TlCuUTe3 [Cmcm] by r²SCAN+rVV10 => E_above_hull 0.0 meV/atom, cohesive energy (E$_{coh}$) 3.99 eV/atom, density 8.01 g/cm³, formation energy per atom including spin-orbit coupling -0.629 eV/atom
rhombohedral HgCd$_4$S$_3$Te$_2$ [R3m, rhombohedral] by Stillinger-Weber (force field) => volume 28.2 Å³ per atom
orthorhombic In$_3$Zr$_5$ [Cmmm, orthorhombic] by DFT-PBEsol => volume 21.5 Å³ per atom
Pb$_{0.364}$Mg$_{0.636}$S [Fm$\bar{3}$m, cubic], statistically disordered mixed crystal by r²SCAN+rVV10 => mixing enthalpy 90.0 meV/atom, mixing enthalpy interaction parameter 0.778 eV per shared site, density 4.88 g/cm³, excess volume relative to Vegard's law 2.6 %
cubic PtRhFe$_4$ [F$\bar{4}$3m, cubic] by DFT-r2SCAN => bare plasma frequency ω$_{pl}$ 4.75 eV, root-mean-square Fermi velocity 4.79 ×10⁵ m/s, ρλ 12.9 ×10⁻¹⁶ Ω m², transport spin polarization 55 %
Fe5Ir4 [I4/mmm] by r²SCAN+rVV10 (remark: not the ground state) => volume 13.1 Å³ per atom
monoclinic Pt$_5$Rh$_7$ [C2/m, monoclinic] by DFT-r2SCAN => C$_{44}$ 154 GPa, C$_{55}$ 139 GPa, C$_{66}$ 150 GPa, C$_{15}$ 1.2 GPa, C$_{25}$ -2.8 GPa, C$_{35}$ 2.0 GPa
tetragonal Zn$_7$PtCa$_2$ [P$\bar{4}$m2, tetragonal] by DFT-r2SCAN => K$_0$ 71 GPa